Computed values

- PrMnGe (space group P4/nmm): HSE12 (remark: other calculations of this phase find no net moment) net magnetisation 6.88 μB per formula unit